First-principles data

Mg2ZnWN4 (I-42m)
functional: r2SCAN
remark: signs depend on the cell's orientation
Pockels tensor component r41 (electronic part): 1.21 pm/V
Pockels tensor component r63 (electronic part): 1.02 pm/V

YCuS2 (P2_12_12_1)
functional: r2SCAN
remark: signs depend on the cell's orientation
Pockels tensor component r63 (electronic part): -0.20 pm/V
Pockels tensor component r52 (electronic part): -0.20 pm/V
Pockels tensor component r41 (electronic part): -0.17 pm/V

In7S10 (R32)
functional: r2SCAN and r2SCAN+rVV10
remark: signs depend on the cell's orientation
Pockels tensor component r41 (electronic part): 0.00 pm/V
Pockels tensor component r11 (electronic part): -0.65 pm/V

IrSF (P3m1)
functional: r2SCAN and r2SCAN+rVV10
remark: signs depend on the cell's orientation
Pockels tensor component r33 (electronic part): 7.11 pm/V
Pockels tensor component r22 (electronic part): -1.63 pm/V
Pockels tensor component r51 (electronic part): -1.84 pm/V
Pockels tensor component r13 (electronic part): -0.70 pm/V